Computed values

Compound & Theory & Volume change on forming from the elements [%] & Heat of formation [eV/atom] & Energy above competing phases [eV/atom] \\
\hline
AuIn$_2$ alloyed with Zn at 3 of 7 Au positions & DFT (r2SCAN) & 2.64 & -0.183 & -0.0052 \\
Cu$_5$Sn$_4$ alloyed with Pt at 2 of 15 Cu positions & DFT (r2SCAN) & -6.39 & -0.1303 & 0.0165 \\